At the r²SCAN level, NbCo$_2$Si$_3$ (space group P$\bar{4}$m2) shows a unit cell volume of 83.11 Å³, a number of formula units Z of 1 and a volume per atom of 13.85 Å³.
At the PBEsol level, Be$_4$B (tetraberyllium boride) (space group P4/nmm) shows a unit cell volume of 77.70 Å³, a number of formula units Z of 2 and a volume per atom of 7.770 Å³.
At the r²SCAN level, Y3Ni4In13 (space group Pm-3n) shows a unit cell volume (Z = 2) of 857.2 Å³.
At the MACE-MPA-0 (machine-learned potential) level, rhombohedral lanthanum gallium oxide shows a unit cell volume (hexagonal axes) of 363.9 Å³, a number of atoms in the cell of 30 and a volume per atom of 12.13 Å³.
At the LDA level, BiMgSrH (space group P4/nmm) shows a unit cell volume (Z = 2) of 181.4 Å³ and a volume per atom of 22.68 Å³.
At the r²SCAN level, Na2CuPt2O6 (space group C2/m) shows a unit cell volume (22 atoms) of 263.8 Å³.
At the r²SCAN+rVV10 level, CaC8O (space group Pmmm) shows a unit cell volume of 124.0 Å³ and a number of atoms in the cell of 10.
According to r²SCAN, 4H-barium rhodate has a unit cell volume of 275.6 Å³ and a number of formula units Z of 4.
At the HSE06 level, Pd3Ag (space group Cmmm) shows a unit cell volume (Z = 2) of 124.3 Å³.
According to PBE, Ni2P (space group P-62m) has a unit cell volume (Z = 3) of 100.8 Å³ and a volume per atom of 11.20 Å³.
At the HISS level, NbTi$_3$C$_3$ (space group Cmcm) shows a unit cell volume (Z = 4) of 318.6 Å³ and a volume per atom of 11.38 Å³.
According to r²SCAN+rVV10, PbGeTe$_2$ (space group Pm) has a unit cell volume of 128.5 Å³, a number of atoms in the cell of 4 and a volume per atom of 32.13 Å³.
According to MEAM (force field), L12 MnNi3 (space group Pm-3m) has a unit cell volume of 45.16 Å³ and a number of atoms in the cell of 4.
At the AM05 level, RbNaBa2P2 (space group P-4m2) shows a unit cell volume of 210.5 Å³ and a number of formula units Z of 1.
At the PBE level, CsGeI2Br (space group Pmmm) shows a unit cell volume of 203.4 Å³, a number of formula units Z of 1 and a volume per atom of 40.68 Å³.
According to LDA, argutite (germanium oxide) has a unit cell volume (6 atoms) of 55.44 Å³ and a volume per atom of 9.241 Å³.
According to r²SCAN, Co7Rh (space group P-6m2) has a unit cell volume (8 atoms) of 89.28 Å³.
At the optB86b-vdW level, CuPd$_6$Pt (space group Fm$\bar{3}$m) shows a unit cell volume of 466.8 Å³, a number of atoms in the cell of 32 and a volume per atom of 14.59 Å³.
At the r²SCAN level, CsCaCl$_3$ (caesium calcium chloride) (space group P4/mbm) shows a unit cell volume (10 atoms) of 316.6 Å³.
According to HSE06, Li2SrCaBi2 (space group P-3m1) has a unit cell volume of 165.7 Å³ and a number of formula units Z of 1.
At the r²SCAN+rVV10 level, NbCu$_2$LiS$_4$ (space group P$\bar{4}$2m) shows a unit cell volume (Z = 1) of 161.8 Å³ and a volume per atom of 20.22 Å³.
According to PBEsol, CuAgSr (space group P$\bar{6}$m2) has a unit cell volume of 70.38 Å³ and a number of atoms in the cell of 3.
According to WC, Ruddlesden-Popper ZrBa$_2$O$_4$ (space group I4/mmm) has a unit cell volume (14 atoms) of 233.4 Å³.
According to r²SCAN, ZnGeO$_3$ (zinc metagermanate) (space group P$\bar{1}$) has a unit cell volume (Z = 2) of 136.5 Å³.